DFT results

PBE+D3(BJ) predicts that a 2D sheet of Sb4As3Br3 in C2/m (2-layer-thick film) has an energy of cleavage of 0.38 J/m2.